the Cr5Se8 (20-1) surface (space group #12) (terminated by a half-occupied layer of Cr over 3 Se) was studied in r2SCAN meta-GGA, where its work function Φ equals 5.11 eV.

the Hf6CuN4 (01-14) surface (space group #164) was studied in r2SCAN meta-GGA, where its work function Φ equals 3.19 eV.

Within r2SCAN meta-GGA, the C15 Ni2Ca (100) surface (space group #227) (terminated by Ca over 2 Ni) is found to have a work function Φ of 2.53 eV.

the Bi2La3Se (10-12) surface (space group #164) was studied in r2SCAN+rVV10, where its work function Φ equals 3.17 eV.